Calculated properties

Compound  Symmetry  System  Functional  Remark  Result
tetragonal BeZnS2  P-4m2, tetragonal  +3% strain along [001], no Poisson relaxation  LAK  -  strain-induced change in total energy 5.528 meV/atom; stress along the uniaxial loading direction (positive for tension) 3.968 GPa
tetragonal Li6S2Se  I4/mmm, tetragonal  biaxial ε∥ = -0.75%, (001) plane  PET-OMAD-S+D3(BJ) (machine-learned potential)  -  strain-induced change in total energy 0.505 meV/atom; average in-plane stress (σxx + σyy)/2 (tensile > 0) -0.738 GPa
rhombohedral MgSe  R3m, rhombohedral  +3% strain along [1-100], no Poisson relaxation  r²SCAN  -  strain-induced change in total energy 5.454 meV/atom; stress along the uniaxial loading direction (positive for tension) 2.190 GPa
Pd6AuCu  P4/mmm  +1.2% uniaxial strain along [001]  r²SCAN  -  strain-induced change in total energy 0.615 meV/atom; stress along the uniaxial loading direction (positive for tension) 1.115 GPa
triclinic SnAu2H8  P-1, triclinic  -0.8% uniaxial deformation along [100]  r2SCAN+D3(BJ)  -  strain-induced change in total energy 0.121 meV/atom; stress along the uniaxial loading direction (positive for tension) -0.242 GPa
ZrSnS4  P-4m2  -3% uniaxial strain along [001]  PET-MAD-S 1.6+D3(BJ) (machine-learned potential)  -  strain-induced change in total energy 3.338 meV/atom; stress along the uniaxial loading direction (positive for tension) -1.487 GPa
trigonal PbSi2CGe2  P3m1, trigonal  biaxial ε∥ = +2%, (11-20) plane  HSE  -  strain-induced change in total energy 9.802 meV/atom; average in-plane stress (σxx + σyy)/2 (tensile > 0) 3.754 GPa
β-UCdO4  -  +2.4% strain along [001], no Poisson relaxation  GGA-PBEsol  -  strain-induced change in total energy 8.600 meV/atom; stress along the uniaxial loading direction (positive for tension) 7.875 GPa
GaAl5PAs5  P3m1  -2.4% biaxial strain in the (0001) plane  r²SCAN  -  strain-induced change in total energy 15.31 meV/atom; average in-plane stress (σxx + σyy)/2 (tensile > 0) -4.711 GPa
tetragonal MgZn4O5  I4/mmm, tetragonal  biaxial ε∥ = +0.75%, (100) plane  rigid-ion Morse (force field)  -  strain-induced change in total energy 1.191 meV/atom; average in-plane stress (σxx + σyy)/2 (tensile > 0) 2.749 GPa
HfZrS4  P2/m  -2.4% biaxial strain in the (001) plane  rev-vdW-DF2  -  strain-induced change in total energy 8.107 meV/atom; average in-plane stress (σxx + σyy)/2 (tensile > 0) -2.517 GPa
tetragonal MgHgTe2  P-4m2, tetragonal  biaxial ε∥ = +1%, (001) plane  vdW-DF3-opt1  -  strain-induced change in total energy 0.732 meV/atom; average in-plane stress (σxx + σyy)/2 (tensile > 0) 0.340 GPa
cubic VGaF3  Pm-3m, cubic  biaxial ε∥ = -2%, (001) plane  SevenNet-0 (machine-learned potential)  -  strain-induced change in total energy 4.081 meV/atom; average in-plane stress (σxx + σyy)/2 (tensile > 0) -2.251 GPa
cubic ZrRuTe  F-43m, cubic  +2.4% strain along [111], no Poisson relaxation  PET-OMat-S (machine-learned potential)  -  strain-induced change in total energy 8.599 meV/atom; stress along the uniaxial loading direction (positive for tension) 5.391 GPa
cubic GaN  -  biaxial ε∥ = +2%, (110) plane  GFN1-xTB (tight binding)  -  strain-induced change in total energy 6.250 meV/atom; average in-plane stress (σxx + σyy)/2 (tensile > 0) 3.753 GPa
orthorhombic Cu2SiS3  Cmc21, orthorhombic  -1% uniaxial deformation along [100]  GGA-PBEsol  -  strain-induced change in total energy 0.581 meV/atom; stress along the uniaxial loading direction (positive for tension) -1.087 GPa
InAlP2  I-42d  +3% biaxial strain in the (001) plane  MS-PBEl  -  strain-induced change in total energy 13.42 meV/atom; average in-plane stress (σxx + σyy)/2 (tensile > 0) 3.036 GPa
SiGe  P21  -3% uniaxial strain along [100]  GGA-PBEsol  -  strain-induced change in total energy 9.509 meV/atom; stress along the uniaxial loading direction (positive for tension) -5.398 GPa
SrCa3Te2S2  Cmmm  +0.75% biaxial strain in the (001) plane  PET-MAD-S 1.6 (machine-learned potential)  -  strain-induced change in total energy 1.002 meV/atom; average in-plane stress (σxx + σyy)/2 (tensile > 0) 0.703 GPa
CdZn2SeTe2  P2  -1.2% uniaxial strain along [010]  Stillinger-Weber (force field)  doubtful: it relaxed to a cell whose proportions differ from the given one's by over 8%  strain-induced change in total energy 0.719 meV/atom; stress along the uniaxial loading direction (positive for tension) -0.720 GPa
cubic LiScPtSi  F-43m, cubic  ε_biax = +2% in the (001) plane, all other strains zero  WC  -  strain-induced change in total energy 9.678 meV/atom; average in-plane stress (σxx + σyy)/2 (tensile > 0) 5.205 GPa
hexagonal AgHF2  P63/mmc, hexagonal  ε_biax = +2.4% in the (0001) plane, all other strains zero  GGA-PBEsol  -  strain-induced change in total energy 2.733 meV/atom; average in-plane stress (σxx + σyy)/2 (tensile > 0) 1.885 GPa
purple plague (AuAl2)  Fm-3m, cubic  biaxial ε∥ = -1.2%, (001) plane  EAM (force field)  -  strain-induced change in total energy -1.933 meV/atom; average in-plane stress (σxx + σyy)/2 (tensile > 0) 1.198 GPa
tetragonal Fr2AsCl5  I4mm, tetragonal  biaxial ε∥ = -0.75%, (001) plane  r2SCAN+SOC  -  strain-induced change in total energy 0.177 meV/atom; average in-plane stress (σxx + σyy)/2 (tensile > 0) -0.104 GPa